crystal & space group & case & theory & remark & result & experiment \\
\hline
Ca7 Ir2 Ni1 O12 & R32 & 300 K & r2SCAN+U & - & frequency at 50% cumulative lattice thermal conductivity 56 1/cm; frequency at 90% cumulative lattice thermal conductivity 195 1/cm & - \\
PdCu4 & I4/m & - & HSE & - & enthalpy of formation -0.12 eV atom⁻¹ & - \\
K0.5Ag0.5TaO3/K0.5Na0.5NbO3 on K0.5Ag0.5TaO3(001) & - & - & a dielectric-dependent hybrid+SOC & this method failed a lab check: barrier for electrons & conduction band offset (K$_{0.5}$Na$_{0.5}$NbO$_{3}$ relative to K$_{0.5}$Ag$_{0.5}$TaO$_{3}$) -0.662 eV & - \\
Sn1 Te1 & Pm$\bar{3}$m & - & r2SCAN+rVV10 & - & calculated band gap 0.00 eV & Sn1 Te1 (phase not stated): band gap 0.3 eV (4 K, approximate) \\
Hg4SeS3 & Pmn21 & holes & r2SCAN+SOC & The undoped crystal's own electrons and holes change the coefficient by 10 μV/K or more up to 10¹⁹ per cm³ at 300 K, up to 10²⁰ at 600 K and up to 10²⁰ at 900 K, and the second set's often at heavier doping and lower temperature too. Those values, of which some even have their sign reversed, hang on the overlap, and on giving electrons and holes the same relaxation time. r2SCAN can close a real gap & Seebeck coefficient at 900 K and a carrier concentration of 1e+18 cm⁻³ -56 μV/K; Seebeck coefficient at 900 K and a carrier concentration of 1e+19 cm⁻³ -32 μV/K; Seebeck coefficient at 900 K and a carrier concentration of 1e+20 cm⁻³ 162 μV/K; Seebeck coefficient at 900 K and a carrier concentration of 1e+21 cm⁻³ 126 μV/K & - \\
Co1 Ge7 & P$\bar{4}$3m & - & r²SCAN & - & volume per atom 22.0 Å³/atom & - \\
Sr8Mn2PtN8 & C2/m & - & r²SCAN & - & volume per atom 18.9 Å³/atom & - \\
Au1 F1 O2 Sr2 & R$\bar{3}$m & - & r²SCAN & - & bandgap pressure coefficient α$_{P}$ -42.1 meV/GPa; calculated volume deformation potential of the band gap a$_{V}$ 2.24 eV; calculated volume deformation potential of the minimum direct band gap 2.06 eV; B 53.3 GPa & - \\
Mg1 Sb2 Te4 & R$\bar{3}$m & - & r2SCAN+SOC & The undoped crystal's own electrons and holes change the coefficient by 10 μV/K or more up to 10¹⁸ per cm³ at 600 K and up to 10¹⁹ at 900 K, and the second set's often at heavier doping and lower temperature too. Those values, of which some even have their sign reversed, hang on the gap, and on giving electrons and holes the same relaxation time. r2SCAN usually makes a gap too narrow. HSE06 gives these bands a gap of 0.48 eV & intrinsic Seebeck coefficient at 300 K with DOS scattering -312 μV/K; intrinsic Seebeck coefficient at 600 K with DOS scattering -146 μV/K; intrinsic Seebeck coefficient at 900 K with DOS scattering -77 μV/K & - \\
Mg3Cu2In & P4/mmm & - & MACE-MPA-0 (machine-learned potential) & - & Voigt–Reuss–Hill shear modulus 23.20 GPa; polycrystalline Young's modulus (Hill) 60.14 GPa; elastic constant C$_{11}$ 77.00 GPa; elastic constant C$_{12}$ 38.72 GPa; elastic constant C$_{13}$ 38.90 GPa; elastic constant C$_{33}$ 58.87 GPa & - \\
O7 S3 Si2 Y4 & I4$_{1}$/amd & S vacancy (VS), Wyckoff site 4a, x = 0, y = 0.75, z = 0.12 & DD-RSH-CAM & further charges may be stable & (+/2+) charge transition level above the VBM 3.40 eV; (+/2+) charge transition level below the CBM 0.80 eV; (0/+) charge transition level above the VBM 3.84 eV; (0/+) charge transition level below the CBM 0.36 eV & - \\
SrSbS4 & P-1 & - & MACE-MPA-0 (machine-learned potential) & - & volume per atom 26.9 Å³/atom & - \\
Sc3In & Pm-3m & - & r²SCAN & - & 450 nm reflectance 38 %; 550 nm reflectance 52 %; 633 nm reflectance 61 %; 650 nm reflectance 61 % & - \\
tetragonal KNbO$_{3}$ & - & Co substituting for Nb (CoNb), dopant: Co, 16.7% & AM05 & - & calculated largest E$_{g}$ near the Fermi energy 0.493 eV; calculated energy gap between occupied and unoccupied states 0.000 eV & - \\
Ag1 Gd1 O2 & P6$_{3}$/mmc & - & r²SCAN & - & zz component of the O electric-field-gradient tensor in its principal axis system 6.27 ×10²¹ V/m²; η$_{Q}$(O) 0.00; magnitude of e²qQ/h at the O site 3.88 MHz; position of the highest-frequency peak in the oxygen NQR spectrum 1.16 MHz & - \\
Ac2 H3 Sb1 & C2/m & - & HSE & - & calculated direct band gap 1.53 eV; calculated E$_{g}$ (with SOC) 1.30 eV; calculated lowest direct energy gap with spin–orbit effects 1.47 eV & - \\
Fe1 Ge3 K2 Se8 & P2$_{1}$ & - & LAK & - & calculated direct band gap 1.04 eV & band gap 1.95 eV (monoclinic) \\
Fe$_{2}$(NH$_{3}$)$_{10}$OCl$_{4}$·8NH$_{3}$ & P$\bar{1}$ & - & HSE & - & calculated direct band gap 3.99 eV & - \\
La6Sb3AsSe2 & C2/m & - & r2SCAN+rVV10 & - & resistivity × MFP, worst axis 29.3 ×10⁻¹⁶ Ω m² & - \\
Al1 Cu1 Hg2 S4 & I$\bar{4}$ & neutral S vacancy (VS), sulfur chemical potential at its upper limit & r²SCAN & - & formation energy before geometry optimization 3.61 eV; change in total magnetization 0.0 μ_B & - \\
beta-Bi$_{2}$Ti$_{4}$O$_{11}$ & - & free carriers (electrons) & r2SCAN+SOC & - & Seebeck coefficient at 300 K and a carrier concentration of 1e+18 cm⁻³ -611 μV/K; Seebeck coefficient at 300 K and a carrier concentration of 1e+19 cm⁻³ -414 μV/K; Seebeck coefficient at 300 K and a carrier concentration of 1e+20 cm⁻³ -226 μV/K; Seebeck coefficient at 300 K and a carrier concentration of 1e+21 cm⁻³ -81 μV/K & - \\
Nb6 Ta3 Ti1 & P2$_{1}$/m & - & r²SCAN & - & Drude plasma energy ħΩ_p 4.15 eV; rms electron group velocity at E$_{F}$ 2.94 ×10⁵ m/s; product of resistivity and mean free path 9.79 ×10⁻¹⁶ Ω m²; minimum plasma energy ħω_p 3.85 eV; ω$_{p}$,max 4.55 eV; ρ$_{0λ}$ along the best axis 9.36 ×10⁻¹⁶ Ω m² & - \\
Mo1 O6 Pb3 & Cmc2$_{1}$ & - & HSE & - & total magnetic moment per atom 0.00 Bohr magnetons per atom & - \\
Al1 La4 O12 Y3 & P$\bar{1}$ & (100) in-plane biaxial strain of +1.2% & PET-OMAD-S (machine-learned potential) & - & elastic strain energy 2.388 meV atom⁻¹; mean biaxial stress (tension positive) 2.075 GPa & - \\